Task: estimate the r2SCAN meta-GGA result for perovskite NaWO3.
Answer: width of the transparency window above the lowest plasmon 1.71 eV, energy width of the hyperbolic regime 0.00 eV, C* value in CIELAB colour space 91, perceptual lightness L* 92, color coordinate a* -17 and b* 89